{"formula": "zeta-Ti₄N₃", "xc": "PET-MAD-S 1.6 (machine-learned potential)", "bulk modulus B_0 [GPa]": 209}
{"formula": "Bi₃Te₂Se₂", "sg": "C2/m", "xc": "r2SCAN+rVV10", "bulk modulus B_0 [GPa]": 29}
{"formula": "Mg₂Rh₃O₈", "sg": "C2/m", "xc": "DFT (r2SCAN)", "bulk modulus B_0 [GPa]": 134}
{"formula": "ErFe₂Ge₂", "sg": "I4/mmm", "xc": "DFT (r2SCAN)", "bulk modulus B_0 [GPa]": 116}
{"formula": "In₄Se₃", "sg": "Pnnm", "xc": "DFT (r2SCAN)", "bulk modulus B_0 [GPa]": 28}
{"formula": "MgSnTeO₆", "sg": "P312", "xc": "DFT (PBEsol)", "bulk modulus B_0 [GPa]": 117}
{"formula": "NiNb₂O₆", "sg": "P1̄", "xc": "r2SCAN+U", "bulk modulus B_0 [GPa]": 97}
{"formula": "antiperovskite Lu₃InN", "xc": "DFT (r2SCAN)", "bulk modulus B_0 [GPa]": 104}
{"formula": "Sc₂Mn₂Sn₂C", "sg": "C2/m", "xc": "DFT (r2SCAN)", "bulk modulus B_0 [GPa]": 80}
{"formula": "Pt₃GaSi₅", "sg": "P1̄", "xc": "DFT (r2SCAN)", "bulk modulus B_0 [GPa]": 166}
{"formula": "Ca₄AuSn₃", "sg": "P4/mmm", "xc": "DFT (r2SCAN)", "bulk modulus B_0 [GPa]": 46}
{"formula": "YCuSn₂", "sg": "P2₁/m", "xc": "DFT (r2SCAN)", "bulk modulus B_0 [GPa]": 74}
{"formula": "YScAl₂O₆", "sg": "Pmn2₁", "xc": "SevenNet-0 (machine-learned potential)", "bulk modulus B_0 [GPa]": 198}
{"formula": "olivine-type Mn₂SiS₄", "xc": "r2SCAN+rVV10", "bulk modulus B_0 [GPa]": 64}
{"formula": "BaYIn", "sg": "P4/nmm", "xc": "DFT (r2SCAN)", "bulk modulus B_0 [GPa]": 29}
{"formula": "CdPdF₆", "sg": "R3̄", "xc": "DFT (r2SCAN)", "bulk modulus B_0 [GPa]": 33}